DFT results

GaTeI7 (No. 7) was studied in r2SCAN+rVV10, where its mean Bader basin volume (Ga) equals 15.3 Å³, its mean Bader basin volume (Te) equals 26.0 Å³ and its mean Bader basin volume (I) equals 49.1 Å³. Within r2SCAN+rVV10, C16H19NO3S (P1) is found to have a mean Bader basin volume (C) of 9.1 Å³, a mean Bader basin volume (H) of 6.5 Å³, a mean Bader basin volume (O) of 16.0 Å³, a mean Bader basin volume (N) of 10.8 Å³ and a mean Bader basin volume (S) of 24.8 Å³. Within r²SCAN, LiPt2CdH (P4/mmm) is found to have a mean Bader basin volume (Li) of 3.2 Å³, a mean Bader basin volume (Pt) of 20.5 Å³, a mean Bader basin volume (Cd) of 16.5 Å³ and a mean Bader basin volume (H) of 3.3 Å³. Within r²SCAN, CaNi2Ge2 (No. 139) is found to have a mean Bader basin volume (Ca) of 13.2 Å³, a mean Bader basin volume (Ni) of 14.6 Å³ and a mean Bader basin volume (Ge) of 19.7 Å³. Within r2SCAN+rVV10, RbSnSbSe3 (P21/m) is found to have a mean Bader basin volume (Rb) of 29.3 Å³, a mean Bader basin volume (Sn) of 25.1 Å³, a mean Bader basin volume (Sb) of 21.9 Å³ and a mean Bader basin volume (Se) of 36.9 Å³. Within r²SCAN, La2Pt4CuGa3 (No. 115) is found to have a mean Bader basin volume (La) of 20.8 Å³, a mean Bader basin volume (Pt) of 23.5 Å³, a mean Bader basin volume (Cu) of 13.7 Å³ and a mean Bader basin volume (Ga) of 14.0 Å³. Within r2SCAN+rVV10, C8H10Br3Cu2NO2 (P-1) is found to have a mean Bader basin volume (N) of 10.9 Å³, a mean Bader basin volume (H) of 5.9 Å³, a mean Bader basin volume (Cu) of 14.7 Å³, a mean Bader basin volume (C) of 9.4 Å³, a mean Bader basin volume (O) of 15.1 Å³ and a mean Bader basin volume (Br) of 35.5 Å³. Ti(SO4)2 (titanic sulfate) (No. 12) was studied in r2SCAN+rVV10, where its mean Bader basin volume (Ti) equals 7.2 Å³, its mean Bader basin volume (S) equals 3.6 Å³ and its mean Bader basin volume (O) equals 15.3 Å³.